Calculated properties

Q: What does DFT (r2SCAN) give for trigonal intermetallic PtCo5Ni4 (space group P3m1)?
A: The cell volume V is 113.3 Å³, the number of formula units Z is 1 and the volume per atom is 11.33 Å³.

Task: estimate the r²SCAN+U result for cubic zinc iron oxide (ZnFe5O8) (space group F-43m).
Answer: unit-cell volume (Z = 4) 608.2 Å³

Q: What does rMS-RPBEl give for hexagonal scandium telluride (Sc2Te) (space group P6_3/mmc)?
A: The volume of the unit cell (Z = 2) is 159.6 Å³ and the volume per atom is 26.61 Å³.

Task: estimate the r²SCAN+D3(BJ)-ATM result for tetragonal BaLi2GeSe4 (space group I-42m).
Answer: volume of the unit cell (Z = 2) 406.3 Å³ and volume per atom 25.40 Å³

Task: estimate the PET-MAD-S 1.6 (machine-learned potential) result for monoclinic indium gallium aluminum antimonide (InGa3Al2Sb6) (space group Cm).
Answer: volume of the unit cell (24 atoms) 722.0 Å³

Task: estimate the MACE-MPA-0 (machine-learned potential) result for CoNiSi2 (space group P21).
Answer: conventional cell volume (Z = 2) 87.36 Å³

Task: estimate the DFT (r2SCAN) result for triclinic ScInGeAl (space group P-1).
Answer: cell volume V (Z = 1) 77.00 Å³ and volume per atom 19.25 Å³

Task: estimate the rigid-ion Morse (force field) result for monoclinic CaSnGe3O9 (space group C2).
Answer: volume of the unit cell 381.9 Å³ and number of formula units Z 2

Q: What does DFT (PBEsol) give for cubic barium chromium rhenium oxide (Ba2CrReO6) (space group Fm-3m) (remark: doubtful)?
A: The unit cell volume is 494.8 Å³ and the number of atoms in the cell is 40.

Task: estimate the DFT (PBEsol) result for cubic beryllium cadmium sulfide (BeCd3S4) (space group P-43m).
Answer: volume of the conventional unit cell (Z = 1) 173.2 Å³ and volume per atom 21.65 Å³

Task: estimate the DFT (r2SCAN) result for MoPd4 (space group I4/m).
Answer: unit cell volume (10 atoms) 148.7 Å³

Task: estimate the DFT (r2SCAN) result for monoclinic gold monofluoride (AuF) (space group C2/m).
Answer: unit-cell volume 285.8 Å³ and number of formula units Z 8

Task: estimate the r²SCAN+rVV10 result for orthorhombic Cs3TaO3(O2) (space group Pnma).
Answer: unit-cell volume 811.8 Å³, number of atoms in the cell 36 and volume per atom 22.55 Å³

Task: estimate the PET-MAD-S 1.6 (machine-learned potential) result for As2O3 (space group Fdd2) (remark: doubtful: it relaxed to a cell whose proportions differ from the given one's by over 8%).
Answer: unit cell volume (Z = 8) 758.7 Å³

Task: estimate the DFT (PBE) result for WZ indium monophosphide.
Answer: cell volume V (4 atoms) 105.8 Å³

Q: What does DFT (r2SCAN) give for monoclinic intermetallic Ca4Pd2Pt3Au3 (space group C2/m)?
A: The conventional cell volume (Z = 2) is 468.7 Å³.

Task: estimate the DFT (PBEsol) result for triclinic CuMnGaSeS2 (space group P1) (remark: not the ground state).
Answer: volume of the conventional unit cell 240.5 Å³, number of formula units Z 2 and volume per atom 20.04 Å³

Task: estimate the PET-MAD-S 1.6 (machine-learned potential) result for tetragonal intermetallic TiTaMo6 (space group P4/mmm).
Answer: conventional cell volume (8 atoms) 127.8 Å³ and volume per atom 15.98 Å³

Task: estimate the SevenNet-l3i5 (machine-learned potential) result for rhombohedral indium aluminum gallium oxide (In2AlGaO6) (space group R3).
Answer: unit cell volume (hexagonal axes) 337.6 Å³ and number of atoms in the cell 30

Task: estimate the DFT (PBEsol) result for orthorhombic indium gallium phosphide (In2GaP3) (space group Cmc2_1).
Answer: cell volume (24 atoms) 564.6 Å³

Q: What does r²SCAN-L give for hexagonal TiHfCAs (space group P6_3mc)?
A: The unit cell volume is 117.1 Å³ and the number of atoms in the cell is 8.

Q: What does DFT (PBEsol) give for rhombohedral yttrium nitride (Y5N) (space group R-3m)?
A: The volume of the conventional unit cell (hexagonal axes) is 460.3 Å³ and the number of formula units Z is 3.

Task: estimate the DFT (PBE) result for NdMgNi4 (space group F-43m).
Answer: cell volume V 357.8 Å³ and number of formula units Z 4

Q: What does PET-MAD-S 1.6 (machine-learned potential) give for monoclinic barium tantalum sulfide (BaTa2S6) (space group C2/m)?
A: The volume of the conventional unit cell is 483.4 Å³ and the number of atoms in the cell is 18.